Computed values

Formula; Functional; Mean coefficient of linear thermal expansion at T = 300 K [10⁻⁶/K]; Grüneisen constant γ at 300 K; Molar heat capacity at constant pressure and 300 K [J/(mol K)]; Entropy S at T = 298.15 K [J/(mol K)]; lab value
tetragonal PdO; DFT (r2SCAN); 5.099; 1.045; 38.48; 40.60; linear thermal expansion coefficient 6.7 10⁻⁶/K (tetragonal, along a, 293 to 1023 K), heat capacity 7.53 cal/(mol K) (298 K), standard entropy 39.33 J/(mol K) (298 K)